Computed values

According to CAM-B3LYP+SOC, MgCd3S2Se2 (R3m) has a computed E_gap of 4.20 eV.

According to DSH, NaAgTlPO4 (I-4) (cell parameters taken from KNaTlPO4) has a computed E_gap of 5.32 eV.

At the HSEsol level, V3Co2 (C2/c) shows a computed E_gap of 0.00 eV.

According to TM, Ca2ZnSnN (P4/mmm) has a computed E_gap of 0.00 eV.

According to HSE, C13H16AgBrN2 (P-1) has a computed E_gap of 4.45 eV.

At the r²SCAN level, CsAuZn (R-3m) shows a computed E_gap of 0.00 eV.

At the HSE level, Ca2InRuO6 (P21/c) shows a computed E_gap of 2.48 eV.

At the v2-sregTM level, V2Mn3Al (P4/mmm) (remark: doubtful) shows a computed E_gap of 0.00 eV.